Computed values

We ran r2SCAN+U+rVV10 on CsCrI3 (Pbcn) and found that its mean local plus induced spin moment per Cr atom is 4 Bohr magnetons. We ran DFT (r2SCAN) on VCoAs (P-62m) and found that its volume per atom is 13.0 Å3/atom.